Simulation summary

B2 GaRu [Pm-3m, cubic] by r²SCAN => unit-cell volume (2 atoms) 27.03 Å³, volume per atom 13.51 Å³
GaInSeTe [R3m, rhombohedral] by PET-OMat-S+D3(BJ) (machine-learned potential) => unit-cell volume (hexagonal axes) 352.5 Å³, number of atoms in the cell 12, volume per atom 29.38 Å³
Ga2Cu3Sr [Cmmm, orthorhombic] by r²SCAN => unit-cell volume (12 atoms) 202.0 Å³, volume per atom 16.83 Å³
Ti2Ni3Si [P63/mmc] by r²SCAN => unit-cell volume (12 atoms) 148.4 Å³, volume per atom 12.37 Å³
perovskite CrScO3 by r²SCAN+U => unit-cell volume (Z = 4) 199.4 Å³, volume per atom 9.970 Å³
Ti6C3O2 [C2/m] by r²SCAN => unit-cell volume (Z = 2) 237.2 Å³, volume per atom 10.78 Å³
W4TiHf [F-43m, cubic] by r²SCAN => unit-cell volume 420.0 Å³, number of formula units Z 4
GeSi4C5 [R3m, rhombohedral] by GFN1-xTB (tight binding) => unit-cell volume (hexagonal axes) 344.4 Å³, number of formula units Z 3
MgBaB2O5 [C2, monoclinic] by SevenNet-0 (machine-learned potential) => unit-cell volume (Z = 2) 247.0 Å³
Ru2O3 [R-3c, rhombohedral] by r²SCAN => unit-cell volume (hexagonal axes, Z = 6) 313.8 Å³
Nb2S [P4/mmm, tetragonal] by rev-vdW-DF2 => unit-cell volume 202.9 Å³, number of formula units Z 4, volume per atom 16.91 Å³
MgCd2ZnS2O2 [Amm2] by MACE-MPA-0 (machine-learned potential) => unit-cell volume 315.1 Å³, number of atoms in the cell 16, volume per atom 19.69 Å³
Sc2YS4 [Cmcm, orthorhombic] by r²SCAN+rVV10 => unit-cell volume 562.2 Å³, number of formula units Z 4
Ta4C3 [P4_122, tetragonal] by r²SCAN => unit-cell volume 347.8 Å³, number of formula units Z 4
GeSi3O8 [P2/m, monoclinic] by PET-OMat-S (machine-learned potential) => unit-cell volume 101.4 Å³, number of formula units Z 1
beta-Sb2Te3 [C2/m, monoclinic] by PBE+D3(BJ) => unit-cell volume 616.8 Å³, number of formula units Z 4
HfTlLiCl6 [P-31c, trigonal] by r²SCAN+rVV10 => unit-cell volume 501.3 Å³, number of formula units Z 2
LaRhGe2 [Immm] by r²SCAN => unit-cell volume 655.0 Å³, number of atoms in the cell 32
HgCd3Se4 [Pmn21] by r²SCAN+rVV10 => unit-cell volume (16 atoms) 457.0 Å³, volume per atom 28.56 Å³
AgNa2PO4 [I-42m, tetragonal] by PBEsol => unit-cell volume (Z = 2) 217.6 Å³, volume per atom 13.60 Å³
Al5CuTa2 [P4/mmm, tetragonal] by r²SCAN+D3(BJ) => unit-cell volume (Z = 1) 121.7 Å³
AgNiMg2 [Fm-3m, cubic] by SCAN => unit-cell volume 246.2 Å³, number of atoms in the cell 16
AlNbN2 [P3m1, trigonal] by PBE => unit-cell volume (4 atoms) 48.50 Å³, volume per atom 12.12 Å³
Ta3Si5 [P4/mmm, tetragonal] by r²SCAN => unit-cell volume 119.4 Å³, number of formula units Z 1, volume per atom 14.93 Å³
PbSrO3 [P3m1, trigonal] by PBEsol => unit-cell volume 74.01 Å³, number of atoms in the cell 5
Sn3GeTe4 [P2/c, monoclinic] by r²SCAN => unit-cell volume 501.3 Å³, number of formula units Z 2
Bi2PoO4Se [P4/mmm] by r²SCAN => unit-cell volume 133.4 Å³, number of formula units Z 1
CuK5Se3 [P-62m, hexagonal] by PBEsol => unit-cell volume 311.3 Å³, number of atoms in the cell 9
Ti2Sc3N3O4 [I-4m2, tetragonal] by PBEsol => unit-cell volume (Z = 2) 268.1 Å³
Ag2In2SeSTe2 [P1] by MS-PBEl => unit-cell volume 241.8 Å³, number of formula units Z 1
Ti2SrBaO6 [P4/mmm, tetragonal] by MACE-MPA-0 (machine-learned potential) => unit-cell volume 126.8 Å³, number of atoms in the cell 10, volume per atom 12.68 Å³
ZnCd2Al3Bi3Te3 [Cm] by PBEsol => unit-cell volume (Z = 2) 765.2 Å³, volume per atom 31.88 Å³